Formula & Space group & System & Method & Remark & Calculated band gap [eV] & observed \\
\hline
P3PdSr2 & P2_1/c, monoclinic & - & HSE & - & 0.00 & - \\
RbSrCaO6I & R3 & at 10 GPa & GGA-PBEsol & - & 3.22 & - \\
Cd2PbTe3 & Cc, monoclinic & - & HISS+SOC & - & 1.67 & - \\
Cd4Mn6S3Se6Te & Pm, monoclinic & in the ferromagnetic phase & r²SCAN & doubtful & 0.51 & - \\
AuCsS2 & P4/mbm, tetragonal & lattice fixed to that of RbAuS2 & HSE & - & 1.87 & - \\
Bi2Se6Sr3 & R-3m, rhombohedral & uniaxially strained by -1% along [1-100] & rVV10 & - & 0.60 & - \\
φ-AgIn2 & I4/mcm & +0.5% uniaxial strain along [110] & HSE & - & 0.00 & unstrained AgIn2 (C16, I4/mcm): band gap = 0 eV (a metal, no gap) \\
C10H12Br4O & P2_1, monoclinic & - & HSE & - & 4.45 & - \\
C5Hf3NbV (010) surface & Imm2, orthorhombic & 4.5 Å thick layer & MGGAC & - & 0.00 & - \\
CaIrSi2 & Cmcm, orthorhombic & - & r²SCAN & - & 0.00 & - \\
PbS5Sn4 (100) surface & I4, tetragonal & 9.1 Å thick layer & HISS & doubtful: the cells may differ in a second way, such as a distortion that only some of them made, so their differences needn't come from the stated change & 1.87 & - \\
Ba3Ga9Ni2 & Immm, orthorhombic & - & r²SCAN & - & 0.00 & - \\